DFT results

1. Pb2HgCl4 in C2/m: r2SCAN+rVV10 average electron effective mass 0.31 m_e
2. RaPdTeO6 in P312: r²SCAN average electron effective mass 2.00 m_e
3. ZrBrCl2 in Amm2: r2SCAN+rVV10 average electron effective mass 2.30 m_e
4. URbCl6 in R-3m: r2SCAN+U average electron effective mass 5.90 m_e
5. USr2Li3S6 in C2/m: r²SCAN average electron effective mass 11.00 m_e
6. C9H10ClNO3 in Cc: r2SCAN+rVV10 average electron effective mass 2.40 m_e
7. C10H10Cu2O12 in P21/c: r2SCAN+rVV10 average electron effective mass 13.00 m_e
8. Rb4GeO4 in P21/c: r²SCAN average electron effective mass 0.41 m_e
9. CuAuCs2Se2 in C2/m: r2SCAN+D3(BJ)-ATM average electron effective mass 0.37 m_e
10. HfCs2Br2I4 in C2/m: r²SCAN (remark: doubtful) average electron effective mass 1.21 m_e
11. TlMgLiO3 in Imm2: GGA-PBEsol average electron effective mass 0.23 m_e
12. WSBr4 in P-1, at 1 GPa: LDA average electron effective mass 2.67 m_e